Simulation summary

K2CuAuBr6 (I4/mmm) by r2SCAN+rVV10 shifted to the HSE06 gap → refractive index extrapolated to infinite wavelength 3.67, ε_∞ 13.4, optical birefringence (λ → ∞) 2.058, birefringence Δn at 589 nm 1.845, direct optical absorption onset E_onset at 1 μm⁻¹ 0.69 eV
Ba4 Na1 O12 Pu3 (C2/m) by r2SCAN shifted to the HSE06 gap → refractive index extrapolated to infinite wavelength 2.03, ε_∞ 4.14, index of refraction at 589 nm 2.10, optical birefringence (λ → ∞) 0.052, birefringence Δn at 589 nm 0.082, direct optical absorption onset E_onset at 1 μm⁻¹ 3.02 eV